Calculations on KB2F7 (C2, No. 5) with r2SCAN+rVV10 yield a volume of 13 Å³/atom.
With vdW-DF-cx, we obtain for GeCl4 (P21/c, No. 14) a formation enthalpy of -1.1 eV per atom.
Calculations on Pd3Cd (I4/mmm, No. 139) with r2SCAN with the coupling to phonons yield an electronic heat capacity coefficient γel (r2SCAN functional) of 5.99 mJ/(mol K²).
Calculations on Ti2O3 (C2/c) with r2SCAN+U yield a net magnetic moment μ of 0.0 μB per atom.
With GGA-PBEsol, we obtain for GaAl3N4 (P-4m2) (+3% uniaxial strain along [001], other dimensions held) a min. optical phonon freq. at Γ (imag. as negative) of 178.0 cm⁻¹.
Calculations on beryllium-doped c-BN grown at 1500 °C (anion share 1) with a doping level of 10^19.5 cm⁻³ with r2SCAN yield a log10 of the p-type carrier density in 1/cm³ of 18.99, an acceptor transition level relative to the VBM of 0.174 eV, a log₁₀(solubility/cm⁻³) of 19.46 and a chemical potential excess over saturation of 0.0252 eV.
With r²SCAN, we obtain for Gd3Bi (Pm-3m, No. 221) a volume of 30 Å³/atom.
With r2SCAN+rVV10, we obtain for SrMn2O4 (P21/m, No. 11) a mass density of 5.44 g/cm^3, a ΔE vs. competing phases of 62 meV/atom and a cohesion energy of 5.34 eV per atom.